DFT results

Q: What does SevenNet-0 (machine-learned potential) give for Ni2PdAu3Zn6 (space group I4mm)?
A: The conventional cell volume (24 atoms) is 349.0 Å³.

Task: estimate the r²SCAN+SOC result for Au4Ga2La5Y (space group No. 107).
Answer: volume of the conventional unit cell (Z = 2) 626.4 Å³ and volume per atom 26.10 Å³

Task: estimate the DFT (PBEsol) result for Ge2HfO8Zr (space group No. 82).
Answer: conventional cell volume 248.2 Å³, number of formula units Z 2 and volume per atom 10.34 Å³

Task: estimate the r²SCAN+D4 result for lithium hydride (space group No. 160).
Answer: conventional cell volume (hexagonal axes, 12 atoms) 97.02 Å³

Q: What does r²SCAN+rVV10 give for MgS2Y4 (space group No. 63)?
A: The cell volume V (28 atoms) is 709.2 Å³ and the volume per atom is 25.33 Å³.

Q: What does DFT-LDA give for I6Pb2Zn (space group No. 12)?
A: The volume of the unit cell (Z = 2) is 667.0 Å³.

Q: What does PET-OMat-S (machine-learned potential) give for Co4Cu2Ni (space group No. 166)?
A: The cell volume (hexagonal axes) is 232.7 Å³ and the number of formula units Z is 3.

Q: What does PET-MAD-S 1.6+D3(BJ) (machine-learned potential) give for Cd3STe2 (space group Cm)?
A: The cell volume V (Z = 4) is 746.1 Å³ and the volume per atom is 31.09 Å³.